* Ba₂O₆PbTe in C2/m: DFT (r2SCAN) mean electron effective mass 0.43 m_e
* Br₈Sn₂TlV in P1̄: r²SCAN+U+rVV10 mean electron effective mass 5.00 m_e
* CaF₁₂Sb₂ in C2, nanosheet, 2-layer: r²SCAN+D3(BJ) mean electron effective mass 0.92 m_e
* Ba₂HoInSe₅ in Cmc2₁: r²SCAN+rVV10 mean electron effective mass 0.27 m_e
* Tl4InI5 in I4/m: r²SCAN+rVV10 mean electron effective mass 0.31 m_e
* Ba₂InNbO₆ in Fm3̄m, carriers: electrons: HSE06 with spin-orbit coupling where it matters, over all directions mean electron effective mass 2.39 m_e
* NASICON-type As₃NaO₁₂Ti₂: DFT (r2SCAN) mean electron effective mass 4.70 m_e
* C₄H₆N₁₄Ni in P1̄: r²SCAN+rVV10 mean electron effective mass 20.00 m_e
* open-framework Si (Si24): DFT (r2SCAN) mean electron effective mass 0.32 m_e; vs measured: Si (phase not stated): electron mass = 0.19 m_e (light electrons (smaller of two masses))
* CdCoBr4 in C2221: r²SCAN+U+rVV10 mean electron effective mass 9.80 m_e
* Ac₂K₂NpS₆ in C2/m: r²SCAN+rVV10 mean electron effective mass 8.70 m_e
* AsBa in Immm: r²SCAN+rVV10 mean electron effective mass 0.47 m_e
* ordered Mg₀.₅Zn₀.₅Te in Pna2₁: r²SCAN+rVV10 mean electron effective mass 0.17 m_e
* C₄H₅BrClN₃ in P1̄, ε_biax = +4.5% in the (001) plane, all other strains zero: HSE06+D3 mean electron effective mass 3.85 m_e
* dry ice (CO₂), P = 2 GPa: r²SCAN+D4 mean electron effective mass 0.73 m_e
* ordered Cd₀.₂₅Hg₀.₂₅Zn₀.₅S₀.₇₅Se₀.₂₅ in Cm: DFT (PBEsol) mean electron effective mass 0.09 m_e
* AgCl₆MnRb in C2: r²SCAN+U+rVV10 mean electron effective mass 16.00 m_e
* CoO₂₄P₆W₃ in R3: r²SCAN+U mean electron effective mass 3.40 m_e
* ordered Mg₀.₂₅Cd₀.₁₂₅Hg₀.₆₂₅S in I4̄2m: DFT (PBEsol) mean electron effective mass 0.07 m_e
* pyrite-type N₂Si, +2.4% (001) biaxial strain: GFN1-xTB (tight binding) (remark: doubtful) mean electron effective mass 1.91 m_e
* BaSr5O6 in C2/m: DFT (r2SCAN) mean electron effective mass 0.53 m_e
* BCa₃O₃P in P6₃/mmc: DFT (r2SCAN) mean electron effective mass 0.97 m_e
* K₄La₃Te₈U in R3̄m: r²SCAN+rVV10 mean electron effective mass 0.63 m_e
* BaGe7P12 in R-3: DFT (r2SCAN) mean electron effective mass 0.83 m_e
* Ag₆O₇Si₂ in P2/c: DFT (r2SCAN) mean electron effective mass 0.54 m_e
* DyRb₃Tb₂Te₆ in C2/m: r²SCAN+rVV10 mean electron effective mass 0.48 m_e
* ScHOSe in P21/m: hybrid DFT (HSE06) mean electron effective mass 1.10 m_e
* Ag₄Bi₃Li₂Rb₆Sb in Cm: DFT (PBEsol) mean electron effective mass 0.28 m_e
* Rb2GeBr2I2 in I4/mmm, +2% biaxial strain in the (001) plane: hybrid DFT (HSE06) mean electron effective mass 0.23 m_e
* BrLa₃O₄ in Cmcm: DFT (r2SCAN) mean electron effective mass 0.71 m_e
* C₉H₆IN in P2₁/c: r²SCAN+rVV10 mean electron effective mass 3.00 m_e
* BaO₃Te in P2₁/c: r²SCAN+rVV10 mean electron effective mass 3.40 m_e